[r2SCAN+U, with Dy³⁺ and U = 5 eV] Dy6MgSc2HfS14 [P2/m], U: 5, valence: 3: r2SCAN+U energy of the highest occupied 4f state = -5.7 eV, energy position of the first unoccupied 4f state from r²SCAN+U = 0.40 eV